First-principles data

Formula	Space group	System	Functional	Mean atomic volume [Å³/atom]
AuBaCaSb	F-43m	-	r2SCAN+rVV10	30.4
CaMg2Pd	Cmcm	-	DFT (r2SCAN)	23.1
Al2Ga3P4Sb	R3m	-	SevenNet-l3i5 (machine-learned potential)	22.4
Al2AsSb	P4/mmm	ε_[110] = +2.4%, uniaxial	r2SCAN+SOC	21.3
Co3NiTi4	R-3m	-	DFT (r2SCAN)	13.4
Al2AuGaLa	Imm2	-	r2SCAN+SOC	20.6
Al5MoSc2	I4mm	-	r2SCAN+rVV10	16.9
Al7Cu5Eu	Imm2	-	DFT (r2SCAN)	14.8
BaGa2Te4	Cccm	-	PET-OMat-S (machine-learned potential)	36.9
Cs2NaYSb2	Ibam	-	r2SCAN+rVV10	41.3
YAuSnS3	Cmcm	-	DFT (r2SCAN)	24.4
C6H3Br3	C2/c	-	rVV10	15.8